First-principles data

| Compound | Symmetry | Theory | Absorption of a small sphere in water (400 to 700 nm) [μm²/μm³] | Absorption of a small sphere in water (700 to 1350 nm) [μm²/μm³] |
|---|---|---|---|---|
| Ta$_{6}$WRu$_{5}$ | Immm | r2SCAN | 8.0 | 5.0 |
| ZnZr$_{4}$N$_{3}$ | P6$_{3}$/mmc | r2SCAN | 23 | 4.5 |
| Zr$_{3}$Pd$_{2}$PtGa$_{3}$ | P-6 | r2SCAN | 12 | 3.3 |
| Cu$_{2}$AgIn | Fm-3m | r2SCAN | 27 | 0.60 |
| La$_{3}$Rh$_{3}$Te$_{4}$ | I-43d | r2SCAN | 8.5 | 4.3 |
| CaAu3Ga4 | P4/mmm | r2SCAN | 17 | 3.3 |
| ScZrB$_{24}$ | R-3m | r2SCAN | 12 | 18 |
| tetragonal ScZr2AuN | P4/mmm | r2SCAN | 15 | 5.0 |
| Zr$_{5}$TaRu$_{6}$ | Immm | r2SCAN | 9.7 | 4.9 |
| SrAu$_{2}$Bi$_{2}$ | I4/mmm | r²SCAN+rVV10 | 19 | 5.0 |
| Pt$_{5}$Ag$_{4}$ | I4/mmm | r2SCAN | 18 | 3.2 |
| YRhSn | Pnma | r2SCAN | 17 | 8.5 |
| In$_{4}$Bi | Cmce | r²SCAN+rVV10 | 8.1 | 1.8 |
| CaMg$_{4}$Ga$_{2}$ | Cmmm | r2SCAN | 14 | 4.8 |
| Ag2PdCl5 | Cmcm | r²SCAN+rVV10 | 22 | 15 |
| Sr$_{6}$AgIn$_{5}$ | Cmmm | r2SCAN | 30 | 7.0 |
| LaMg$_{2}$Al | Cmcm | r2SCAN | 16 | 3.3 |
| NdCdTl | P6$_{3}$/mmc | r2SCAN | 14 | 5.7 |
| Co8MnS8 | Fm-3m | r2SCAN | 23 | 5.6 |
| Pr2Ni3Ge5 | Ibam | r2SCAN | 14 | 5.6 |
| Sc$_{2}$TaAl$_{9}$ | P4/mmm | r2SCAN | 14 | 5.1 |
| ZrMoP | P-62m | r2SCAN | 7.4 | 3.6 |
| Ca$_{2}$SbO$_{2}$Se$_{2}$ | C2/m | r2SCAN | 7.7 | 4.9 |
| Nb$_{2}$VRu | P4/mmm | r2SCAN | 10 | 3.6 |